compound, symmetry, system, functional, remark, result
OsTe2 (osmium telluride), "Pnnm, #58", 189Os Mössbauer spectrum, r2SCAN, -, Os Mössbauer isomer shift with respect to the ¹⁸⁹Ir source 0.97 mm/s
RaGdSi4N7, "P63mc, #186", -, r2SCAN, -, shortest Si–N bond length 1.71 angstrom; shortest Gd–N bond length 2.36 angstrom; shortest Ra–N bond length 3.02 angstrom
Y5Ga3 intermetallic, "P4/ncc, #130", "(101) surface plane, terminated by 2 Y over Y", r2SCAN, -, directionally averaged tensile surface stress 1.0 N/m
WS2(0001) with a Se(10-10) overlayer, -, -, r²SCAN+rVV10, -, interfacial work of separation 0.27 J/m2; shortest film–substrate distance 3.22 angstrom; interface dipole potential step ΔV -0.09 eV
ZnWO4 (zinc tungsten oxide), "P2/c, #13", -, r²SCAN+U, -, rigidity modulus 57 GPa; modulus of elasticity in tension 154 GPa
Pt2PdAl intermetallic, "Fmmm, #69", -, r2SCAN, -, real part of the dielectric constant at a wavelength of 633 nm 3.8; imaginary relative permittivity (2nk) at 633 nm 33
MgPd2Ga2 intermetallic, "P4/mbm, #127", -, r2SCAN, -, ρλ product along the least favorable axis 16.5 ×10⁻¹⁶ Ω m²
Er3OS2F3, Cc, (010) surface, r2SCAN, 4f levels left out, valence band maximum below the vacuum level 6.74 eV